{"formula": "beta-SnSe", "xc": "r²SCAN+rVV10", "unit-cell volume (8 atoms) [Å³]": 211.7}
{"formula": "tetragonal Y₅AgTe₄", "sg": "I4/m, tetragonal", "xc": "r²SCAN+rVV10", "cell volume [Å³]": 570.0, "number of atoms in the cell": 20, "volume per atom [Å³]": 28.50}
{"formula": "triclinic MgMnF₅", "sg": "P1̄, triclinic", "xc": "r²SCAN+U", "conventional cell volume [Å³]": 174.2, "number of formula units Z": 2, "volume per atom [Å³]": 12.44}
{"formula": "rhombohedral NiHf₂GeTe₅", "sg": "R3̄m, rhombohedral", "xc": "r²SCAN+rVV10", "unit cell volume (hexagonal axes) [Å³]": 1461, "number of formula units Z": 6}
{"formula": "V6CrMo4In", "sg": "Imm2", "xc": "HSE", "unit cell volume [Å³]": 339.8, "number of formula units Z": 2}
{"formula": "Heusler ScCu₂Ga", "sg": "Fm3̄m, cubic", "xc": "r²SCAN", "unit cell volume (Z = 4) [Å³]": 230.4}
{"formula": "monoclinic Pd(NO₃)₂", "sg": "P2₁/c, monoclinic", "xc": "r²SCAN+rVV10", "unit-cell volume [Å³]": 211.0, "number of atoms in the cell": 18}
{"formula": "trigonal Li₂NiCu₉", "sg": "P3̄m1, trigonal", "xc": "r²SCAN", "conventional cell volume [Å³]": 136.4, "number of formula units Z": 1}
{"formula": "Ti6GaC", "sg": "R-3", "xc": "r²SCAN", "volume of the unit cell (hexagonal axes, 24 atoms) [Å³]": 373.0}
{"formula": "RhAsS", "sg": "P213", "xc": "MACE-MPA-0 (machine-learned potential)", "volume of the conventional unit cell [Å³]": 201.8, "number of atoms in the cell": 12}
{"formula": "orthorhombic ZrTiSi₂", "sg": "Pmn2₁, orthorhombic", "xc": "r²SCAN+rVV10", "unit cell volume [Å³]": 129.1, "number of formula units Z": 2, "volume per atom [Å³]": 16.14}
{"formula": "cerussite (PbCO₃)", "xc": "SCAN", "cell volume V [Å³]": 267.4, "number of formula units Z": 4}
{"formula": "orthorhombic Ca₂CuO₃", "sg": "Immm, orthorhombic", "xc": "r²SCAN", "conventional cell volume [Å³]": 148.8, "number of formula units Z": 2, "volume per atom [Å³]": 12.40}
{"formula": "PtNi3GeSi3", "sg": "Pm", "xc": "PET-OMat-S (machine-learned potential)", "conventional cell volume (Z = 1) [Å³]": 106.9, "volume per atom [Å³]": 13.36}
{"formula": "MnBi", "sg": "P63/mmc", "xc": "AM05", "volume of the conventional unit cell (Z = 2) [Å³]": 86.95}
{"formula": "monoclinic La₂CoMnO₆", "sg": "C2/m, monoclinic", "xc": "r²SCAN", "conventional cell volume (Z = 2) [Å³]": 233.4}